Compound  Space group  Functional  Result
Sr2Y2CP2  #187  PET-MAD-S 1.6 (machine-learned potential)  cell volume 190.1 Å³; number of formula units Z 1
CdPSeTe2  #12  PET-OMat-S+D3(BJ) (machine-learned potential)  cell volume 564.0 Å³; number of atoms in the cell 20
zirconium monohydride  #62  r2SCAN  cell volume 104.3 Å³; number of formula units Z 4
ordered Cd0.8Mg0.2Se  #166  HSE06  cell volume (hexagonal axes, 30 atoms) 675.0 Å³; volume per atom 22.50 Å³
Ca2Cl3F  #31  PBEsol  cell volume (12 atoms) 248.4 Å³
HgZn3Te4  #8  r2SCAN+D3(BJ)  cell volume 473.6 Å³; number of formula units Z 2
Mg2Cd2HgTe5  P3m1  PBE  cell volume (20 atoms) 714.1 Å³
ScPtCuZn  #216  HSE06  cell volume 249.2 Å³; number of formula units Z 4